Computed values

With GFN1-xTB (tight binding), we obtain for CuPt7 (space group #225) a unit cell volume (32 atoms) of 536.8 Å³ and a volume per atom of 16.78 Å³.

Calculations on Cr2FeMnMo2 (space group #12) with PET-OMat-S (machine-learned potential) yield a unit cell volume (12 atoms) of 151.6 Å³ and a volume per atom of 12.63 Å³.

Calculations on Cu3PS4 (space group #215) with PET-MAD-S 1.6 (machine-learned potential) yield a unit cell volume of 137.5 Å³, a number of formula units Z of 1 and a volume per atom of 17.19 Å³.

With PBE+D3(BJ), we obtain for S6Sn2Ta (space group #164) a unit cell volume (Z = 1) of 189.9 Å³.

With r2SCAN+rVV10, we obtain for C20H13ClN2O3S (space group #2) a unit cell volume (Z = 2) of 836.0 Å³ and a volume per atom of 10.45 Å³.

Calculations on LaYMo2O8 (space group I-4m2) with r2SCAN+rVV10 yield a unit cell volume (Z = 2) of 362.1 Å³.

Calculations on SrMoCO2 (space group P4/mmm) with PBEsol yield a unit cell volume (5 atoms) of 63.77 Å³.

Calculations on Al2SrTe4 (space group #125) with r2SCAN+rVV10 yield a unit cell volume (14 atoms) of 463.0 Å³.

Calculations on Pb3S3Se2Zn2 (space group #160) with PBE yield a unit cell volume (hexagonal axes, Z = 3) of 796.5 Å³.

Calculations on W3MoSe2Te6 (space group Pm) with PBE+D3(BJ) yield a unit cell volume (12 atoms) of 282.7 Å³ and a volume per atom of 23.56 Å³.

With PBEsol, we obtain for Mo2Ta2W5 (space group #71) a unit cell volume of 288.0 Å³ and a number of atoms in the cell of 18.

With HSE06, we obtain for CaO6PbSrZr (space group #146) a unit cell volume (hexagonal axes, Z = 3) of 417.7 Å³.

Calculations on Si2WZn (space group #119) with r2SCAN yield a unit cell volume of 110.7 Å³ and a number of formula units Z of 2.

With PBEsol, we obtain for Sc2HfO5 (space group C2/c) a unit cell volume of 390.6 Å³ and a number of atoms in the cell of 32.

Calculations on AgFe2Se6Sn (space group #2) with PBEsol yield a unit cell volume of 365.4 Å³ and a number of formula units Z of 2.

With r2SCAN+rVV10, we obtain for Ca2GePbTe4 (space group #6) a unit cell volume (8 atoms) of 251.7 Å³.